Simulation summary

| crystal | space group | method | absorption of a small sphere in water (400 to 700 nm) [μm²/μm³] | absorption of a small sphere in water (700 to 1350 nm) [μm²/μm³] |
|---|---|---|---|---|
| Sr₂Au₃P | Fmmm | r²SCAN | 23 | 4.0 |
| YHfAu₄ | P4/mmm | r²SCAN | 14 | 5.4 |
| SrLa₄Au₅ | P4/mmm | r²SCAN | 36 | 7.1 |
| La₂Pt₅Ga₃ | Ibam | r²SCAN | 19 | 5.4 |
| Pd3Zn2Al | Cmmm | r²SCAN | 37 | 1.9 |
| La₂Pd₄InP₃ | P4̄m2 | r²SCAN | 17 | 7.8 |
| Ag2Au5Ga | Pbam | r²SCAN | 26 | 1.9 |
| Ba4PbTeBr2 | P2/m | r²SCAN+rVV10 | 13 | 7.0 |